orthorhombic MgBe2Te3 (Imm2), temperature: 300 by r²SCAN+rVV10 => r2SCAN BTE lattice thermal conductivity along c at 300 K 19.72 W/m-K
hexagonal ThAsH (P6_3/mmc), temperature: 300 by r2SCAN => r2SCAN BTE lattice thermal conductivity along c at 300 K 17.33 W/m-K